First-principles data

formula & space group & theory & result \\
\hline
BaCu$_{4}$Se$_{3}$ & Cmcm, orthorhombic & r2SCAN meta-GGA & unit cell volume (Z = 4) 640.3 Å³ \\
gamma-VH$_{2}$ & - & DFT (PBE) & unit cell volume 74.64 Å³; number of atoms in the cell 12 \\